Simulation summary

Within GGA-PBEsol, the (010) facet of Mo2V3W3 (Immm) (slab thickness = 6.5 Å) is found to have a D(E) averaged from about 0.2 eV below to about 0.2 eV above EF of 1.132 states/eV per atom.

Conduction electrons in K3Nb(O2)4 (potassium tetraperoxoniobate) (I-42m) was studied in r2SCAN + SOC, where its peak τ-scaled power factor σS²/τ at room temperature equals 5.4 ×10¹⁰ W/(m K² s), its peak τ-scaled power factor σS²/τ at 600 K equals 7.6 ×10¹⁰ W/(m K² s) and its peak τ-scaled power factor σS²/τ at 900 K equals 6.8 ×10¹⁰ W/(m K² s).